First-principles data

Within r²SCAN+rVV10 shifted to the HSE06 gap, ReClF3 (P-1, #2) is found to have a calculated onset above band gap of 0.03 eV, an onset of direct absorption at 10 per μm of 3.99 eV, a direct absorption at 589 nm of 0.00 per μm and an efficiency of an ideal solar cell 0.5 μm thick by direct absorption of 8.8 %.

Within r²SCAN+rVV10 shifted to the HSE06 gap, Cs2GdTbTe4 (P-3m1) (remark: 4f levels left out) is found to have a calculated onset above band gap of 0.58 eV, an onset of direct absorption at 10 per μm of 2.79 eV, a direct absorption at 589 nm of 0.17 per μm and an efficiency of an ideal solar cell 0.5 μm thick by direct absorption of 12.1 %.